Calculated properties

With a search for surface states (r²SCAN), we obtain for wolframite-type InVO₄ (remark: may differ on a face or cut of like energy) a calculated extension of empty surface states into the gap from the conduction band edge of 0.22 eV, a calculated intrusion of filled surface bands into the bulk gap of 0.00 eV and a calculated total in-gap energy width of surface states of 0.22 eV.

With r²SCAN, we obtain for the (0001) surface of NiCuGe in P63/mmc (no spin) a work function Φ of 4.53 eV.